Computed values

r²SCAN+rVV10 run on PO2F (P212121) finished: cell volume (Z = 4) = 194.2 Å³
r²SCAN run on Ga2PAs (Pmn21) finished: conventional cell volume = 171.5 Å³, number of atoms in the cell = 8
r²SCAN run on vacancy-ordered double perovskite Cs2SnBr6 (Fm-3m) finished: unit cell volume (36 atoms) = 1323 Å³
GFN1-xTB (tight binding) run on GaAl4BAs6 (P3m1) finished: unit cell volume (Z = 1) = 247.5 Å³